First-principles data

SnTeS4 (space group P2/m, no. 10) (strained +4.5% in shear between [100] and [010]) was studied in rev-vdW-DF2, where its electron band mass equals 0.37 m_e.